Computed values

[DFT-r2SCAN] RuTa₃ (Immm): average Ta Bader charge = 0.46 e, average Ru Bader charge = -1.37 e